Computed values

compound  space group  theory  remark  result
BaSrInBiSe6  F-43m, No. 216  DFT (PBE)  -  cell volume (40 atoms) 1275 Å³
Zn3NiO4  Cmmm  DFT (PBEsol)  not the ground state  unit cell volume (Z = 2) 152.0 Å³
KMgP  P4/nmm, No. 129  r2SCAN meta-GGA  -  unit cell volume 149.6 Å³; number of atoms in the cell 6
cadmium telluride (CdTe)  I4/m, No. 87  DFT (PBE)  -  unit cell volume 689.8 Å³; number of formula units Z 8; volume per atom 43.11 Å³
AlIn3Ge2S2  C2  DFT (PBEsol)  -  unit-cell volume (16 atoms) 414.6 Å³
Pd4GeSi  P-6m2, No. 187  r2SCAN meta-GGA  -  unit cell volume 87.28 Å³; number of formula units Z 1; volume per atom 14.55 Å³
Nb3S  Pm-3n, No. 223  PET-OMAD-S (machine-learned potential)  -  volume of the unit cell (8 atoms) 125.8 Å³
MgAlSiN3  P21, No. 4  HSE06+D3  -  unit cell volume (12 atoms) 122.9 Å³
Au2SiS3  Cc, No. 9  HSE06 hybrid DFT  -  conventional cell volume (Z = 4) 570.3 Å³
KBa11Ru4H24O3F  P4/m, No. 83  r2SCAN meta-GGA  -  conventional cell volume 642.8 Å³; number of formula units Z 1
WHfS4  P-6m2  HSE06+D3(BJ)  -  unit-cell volume (6 atoms) 112.3 Å³
Sr2ScTaO6  I4/m  AM05  -  conventional cell volume (Z = 2) 260.5 Å³
WZ gallium arsenide  -  DFT (PBEsol)  -  volume of the unit cell 92.05 Å³; number of atoms in the cell 4; volume per atom 23.01 Å³
FeRuAl4  Cmmm  DFT-LDA  -  cell volume V 154.1 Å³; number of atoms in the cell 12
Ga2In2Te5Se  Cm, No. 8  PET-OMat-S+D3(BJ) (machine-learned potential)  -  volume of the unit cell (20 atoms) 610.3 Å³
Mo6Cu7  R-3m, No. 166  DFT-LDA  -  volume of the conventional unit cell (hexagonal axes, Z = 3) 494.9 Å³
CdHgTe2  P3m1, No. 156  RPBE  -  unit cell volume 148.8 Å³; number of atoms in the cell 4; volume per atom 37.20 Å³
In8AlGaP6Sb4  C2, No. 5  PET-MAD-S 1.6 (machine-learned potential)  -  unit cell volume (40 atoms) 1120 Å³
BAl2PSb2  Imm2, No. 44  PET-OMat-S (machine-learned potential)  -  unit cell volume (Z = 2) 272.9 Å³; volume per atom 22.75 Å³
NbRh2Cu  Fm-3m, No. 225  HISS+SOC  -  unit cell volume (16 atoms) 223.4 Å³
MgZr2Zn6  P6/mmm, No. 191  r2SCAN meta-GGA  -  volume of the unit cell (9 atoms) 152.2 Å³
Mg6ZnSi  Pm-3, No. 200  DFT (PBEsol)  -  unit-cell volume 156.7 Å³; number of atoms in the cell 8
SnSb7  R3m, No. 160  MACE-MPA-0 (machine-learned potential)  -  volume of the conventional unit cell (hexagonal axes) 774.2 Å³; number of atoms in the cell 24
Cs(C2HO4)(C2H2O4)·2H2O  P-1, No. 2  r2SCAN+rVV10  -  unit-cell volume (Z = 2) 457.6 Å³